compound	space group	theory	result
C5H4Br2OS2	C2/c	rVV10	unit-cell volume 823.3 Å³; number of atoms in the cell 56
TaZrCN	R-3m	GGA-PBEsol	unit-cell volume (hexagonal axes) 275.3 Å³; number of atoms in the cell 24; volume per atom 11.47 Å³
Pb3S2Br2	C2/m	r²SCAN	unit-cell volume (Z = 2) 466.6 Å³
NaSnP	R3m	r²SCAN+rVV10	unit-cell volume (hexagonal axes, 9 atoms) 228.0 Å³
CoNiGeSi	Pmm2	AM05	unit-cell volume (4 atoms) 46.87 Å³
AuAl16Ti7O40	Fmm2	r²SCAN	unit-cell volume (256 atoms) 2624 Å³
MgSnBi2	Pmmn	MACE-MPA-0 (machine-learned potential)	unit-cell volume (8 atoms) 235.7 Å³
Fe3GaO6	P-1	HSE	unit-cell volume 219.0 Å³; number of atoms in the cell 20
L10 NbIr	-	LDA	unit-cell volume (2 atoms) 30.64 Å³
Mg2AsSb3	Cmc21	PET-OMat-S (machine-learned potential)	unit-cell volume 797.5 Å³; number of formula units Z 4
Ta3Nb5AlGaGe2	P1	vdW-DF2	unit-cell volume (12 atoms) 217.4 Å³
K2YbNb6Cl18	R-3	r²SCAN	unit-cell volume (hexagonal axes) 1936 Å³; number of formula units Z 3; volume per atom 23.90 Å³